DFT results

* C9H14Br2O2 (P-1): r²SCAN+rVV10 gap slope with pressure -4.4 meV/GPa, calculated gap slope with log volume 0.05 eV, calculated least direct gap slope with log volume 0.10 eV, hydrostatic bulk modulus 11.4 GPa
* Y2Zn5Ga (Cmcm): DFT-r2SCAN unscreened plasma energy of free electrons 3.28 eV, least unscreened plasma energy over polarisations 2.60 eV, lowest plasmon 13.53 eV, plasmonic quality −ε1/ε2 at 633 nm 0.45, sunlight absorbed by an opaque piece 40 %, daylight through a 10 nm film 31 %
* Li₂Cr₃NbO₈ (No. 186): r²SCAN+U mean electron effective mass 8.70 m_e
* InGe₂Sb (No. 122): r²SCAN+rVV10 calculated band gap 0.00 eV